First-principles data

compound, symmetry, case, functional, result
ordered ZnSn0.5Ge0.5P2, "I-4, #82", n-type carriers, r2SCAN + SOC, "highest power factor over relaxation time (with a coefficient of at least 100 microvolt per K, 300 K) 14 ×10¹⁰ W/(m K² s)"
Mg6ZnAl2, "P-62m, #189", -, r2SCAN meta-GGA, colour CIELAB (L*) 93; colour CIELAB (a*) 0.00; colour CIELAB (b*) -1; colour CIELAB (C*) 1